Zn2GeSe4 [I-4, no. 82] | derived from HSE06, and from the study of doping limits (r2SCAN+rVV10, against HSE06's band edges) | energy difference between the n-type and p-type doping limits 1.48 eV